Computed values

PBEsol gives rhombohedral Zr₂CuN (R3m) a conventional cell volume (hexagonal axes, Z = 3) of 180.6 Å³.
PET-OMAD-S (machine-learned potential) predicts that monoclinic GeSi₂O₆ (C2) has a conventional cell volume (18 atoms) of 235.7 Å³ and a volume per atom of 13.10 Å³.
r2SCAN+U+rVV10 gives monoclinic FeSrCs₂Br₆ (C2/m) a conventional cell volume (Z = 2) of 712.2 Å³.
r2SCAN+rVV10 predicts that NiAs-type TiS has a conventional cell volume of 58.76 Å³ and a number of atoms in the cell of 4.
r2SCAN gives tetragonal PtNiCo₂ (I4̄m2) a conventional cell volume (Z = 2) of 96.24 Å³.
SevenNet-l3i5 (machine-learned potential) gives Sc2AsO2 (I4/mmm) a conventional cell volume of 148.4 Å³ and a number of atoms in the cell of 10.
r2SCAN+rVV10 predicts that K3Tl3As2 (R32) has a conventional cell volume (hexagonal axes, 24 atoms) of 891.6 Å³.
r2SCAN+rVV10 predicts that tetragonal YLa₂P₃ (I4/mmm) has a conventional cell volume of 313.4 Å³ and a number of atoms in the cell of 12.
r2SCAN+rVV10 predicts that orthorhombic WTaAlO₇ (Pnna) has a conventional cell volume (Z = 4) of 421.6 Å³ and a volume per atom of 10.54 Å³.
TM predicts that LaAu2CdGa2 (P-3m1) (remark: doubtful: the cell isn't fully relaxed) has a conventional cell volume (6 atoms) of 123.2 Å³ and a volume per atom of 20.54 Å³.
PBEsol gives HfTi2ZrN4 (P3m1) a conventional cell volume of 83.87 Å³, a number of formula units Z of 1 and a volume per atom of 10.48 Å³.
PBEsol predicts that rhombohedral Co₆NbTa₆ (R3̄m) has a conventional cell volume (hexagonal axes) of 540.0 Å³ and a number of atoms in the cell of 39.
PET-OMat-S (machine-learned potential) predicts that orthorhombic MoTa₇ (Cmmm) has a conventional cell volume of 286.8 Å³ and a number of atoms in the cell of 16.
SCAN predicts that rock-salt ZrC has a conventional cell volume (Z = 4) of 104.3 Å³ and a volume per atom of 13.03 Å³.
PBEsol predicts that Mg4GeSe5 (I4/m) has a conventional cell volume (Z = 2) of 412.5 Å³ and a volume per atom of 20.62 Å³.
PBE gives monoclinic NbInBa₄O₈ (C2/m) a conventional cell volume (28 atoms) of 476.6 Å³.
r2SCAN+U predicts that tetragonal IrMnSr₂O₆ (I4/m) has a conventional cell volume (Z = 2) of 243.2 Å³ and a volume per atom of 12.16 Å³.
r2SCAN gives cubic PdFe₂ (Fd3̄m) a conventional cell volume (Z = 8) of 313.2 Å³ and a volume per atom of 13.05 Å³.
HISS gives tetragonal ZnAuNi₂ (P4/mmm) (remark: doubtful: the cell isn't fully relaxed) a conventional cell volume of 55.84 Å³, a number of atoms in the cell of 4 and a volume per atom of 13.96 Å³.
r2SCAN+U gives CaCu3MnRu3O12 (R-3) a conventional cell volume (hexagonal axes) of 613.2 Å³ and a number of atoms in the cell of 60.
PBEsol predicts that tetragonal ZrGeO₄ (P4/mmm) has a conventional cell volume (6 atoms) of 60.53 Å³.
PBEsol predicts that alpha-quartz GeO2 (P3221) has a conventional cell volume of 122.6 Å³, a number of atoms in the cell of 9 and a volume per atom of 13.62 Å³.
r2SCAN+rVV10 predicts that antiperovskite InLu₃N (Pm3̄m) has a conventional cell volume (Z = 1) of 99.75 Å³ and a volume per atom of 19.95 Å³.
r2SCAN+rVV10 gives CsSn3Cl8 (Cm) a conventional cell volume of 799.2 Å³ and a number of formula units Z of 2.
r2SCAN predicts that tetragonal Lu₂BC₂ (I4/mmm) has a conventional cell volume of 132.2 Å³ and a number of atoms in the cell of 10.
r2SCAN predicts that YScAl2N4 (P4mm) has a conventional cell volume of 88.49 Å³ and a number of formula units Z of 1.
PBEsol gives Ba2Ca7 (P-31m) a conventional cell volume (9 atoms) of 395.7 Å³ and a volume per atom of 43.97 Å³.
PBEsol predicts that CaSnHf2O6 (Amm2) has a conventional cell volume of 267.2 Å³, a number of formula units Z of 2 and a volume per atom of 13.36 Å³.
PBEsol predicts that orthorhombic NiCo₂Zr₂ (Immm) has a conventional cell volume (10 atoms) of 146.1 Å³ and a volume per atom of 14.61 Å³.
r2SCAN predicts that SrNiN (P42/mmc) has a conventional cell volume (Z = 2) of 99.24 Å³.
r2SCAN predicts that triclinic ZnGe₂O₅ (P1̄) has a conventional cell volume of 167.0 Å³, a number of formula units Z of 2 and a volume per atom of 10.44 Å³.
r2SCAN predicts that orthorhombic AlPtSi (Pnma) has a conventional cell volume of 195.2 Å³ and a number of formula units Z of 4.